First-principles data

At the GGA-PBEsol level, a neutral Te vacancy (site 2 of 7) in Cd2Zn5Te7 [R3m] (42-atom cell, from the pure elements) shows a formation energy of 3.01 eV. At the r2SCAN+SOC level, a neutral Au monovacancy in AuSi<sub>2</sub>SrZn [I-4m2] (25-atom cell, chemical potentials of the pure elements) shows a formation energy of 1.48 eV. According to r2SCAN meta-GGA, a neutral Ca monovacancy in Ca<sub>2</sub>O<sub>16</sub>Zr<sub>7</sub> [R-3] (calcium chemical potential at its upper limit) has a formation energy of 9.79 eV. At the HSE06 hybrid DFT level, a neutral vanadium monovacancy in B<sub>3</sub>TaV [Cmcm] (50-atom cell, chemical potentials of the pure elements) (remark: doubtful: it includes the strain energy of another functional's geometry) shows a formation energy of 3.95 eV. According to r2SCAN+rVV10, a neutral native Al interstitial in AlGa<sub>2</sub>InO<sub>6</sub> [R-3] (40-atom cell, chemical potentials of the pure elements) (remark: doubtful: it includes the strain energy of another functional's geometry) has a formation energy of 0.85 eV. According to r2SCAN+rVV10, a neutral O monovacancy in Bi<sub>2</sub>O<sub>2</sub>Sr<sub>5</sub> [P4/mmm] (oxygen chemical potential at its upper limit) has a formation energy of 6.16 eV. At the r2SCAN meta-GGA level, a neutral Zn monovacancy in MnPtZn<sub>2</sub> [Pmmn] (zinc chemical potential at its upper limit) shows a formation energy of 1.12 eV. At the PET-OMat-S (machine-learned potential) level, neutral antisite Nb on the W sublattice (site 3 of 3) in NbS<sub>5</sub>Se<sub>3</sub>W<sub>3</sub> [P3m1] (36-atom cell, chemical potentials of the pure elements) (remark: doubtful: it includes the strain energy of another functional's geometry) shows a formation energy of -0.87 eV. At the PET-OMat-S (machine-learned potential) level, neutral antisite P on the Ga sublattice in AlGaP<sub>2</sub> [P2<sub>1</sub>/m] (32-atom cell, chemical potentials of the pure elements) shows a formation energy of 1.50 eV. According to PET-OMat-S (machine-learned potential), neutral H at an interstitial site in Al<sub>4</sub>SiSr<sub>2</sub>Zn<sub>3</sub> [P-4m2] (30-atom cell, chemical potentials of the pure elements) has a formation energy of 0.22 eV. According to r2SCAN meta-GGA, neutral antisite K on the Ag sublattice in AgKMgSe<sub>2</sub> [Cmme] (30-atom cell, chemical potentials of the pure elements) has a formation energy of -1.16 eV. According to MS0, a neutral Sb monovacancy (site 1 of 7) in Ga<sub>7</sub>InPSb<sub>7</sub> [Cm] (32-atom cell, chemical potentials of the pure elements) (remark: doubtful: it includes the strain energy of another functional's geometry) has a formation energy of 2.51 eV.